| compound | space group | functional | permittivity at 633 nm (ε1) | permittivity at 633 nm (ε2) |
|---|---|---|---|---|
| Zr3ZnN | Pm-3m | r2SCAN | 11 | 24 |
| ReCl6 | R-3 | r2SCAN+rVV10 | 7.8 | 8.7 |
| Ba4PtAg | P4/mmm | r2SCAN | -4.4 | 3.7 |
| LaPdAs | P63/mmc | r2SCAN | 7.7 | 23 |
| Ba3Si2N4 | Imma | r2SCAN | 3.1 | 1.5 |
| Sc5SnS4 | I4/m | r2SCAN | 4.2 | 9.7 |
| BaZn2Al4 | Cmmm | r2SCAN | -19 | 25 |
| Rb2LaNb2O7 | Cmcm | r2SCAN | 2.7 | 0.53 |
| Y2Ni4Al3 | Cmce | r2SCAN | -4.2 | 20 |
| Sc2CoCuC | P4/mmm | r2SCAN | 4.3 | 14 |
| Sc3Al | P63/mmc | r2SCAN | -3.8 | 18 |
| BaAlGe3 | Fmm2 | r2SCAN | 6.6 | 21 |
| LaNbSi3 | P63/mmc | r2SCAN | 11 | 22 |
| Th3SnC | Cmcm | r2SCAN | -2.8 | 22 |
| BaPtIn | C2/m | r2SCAN | -3.5 | 12 |
| Ta14WSn | Cmmm | r2SCAN | -3.0 | 17 |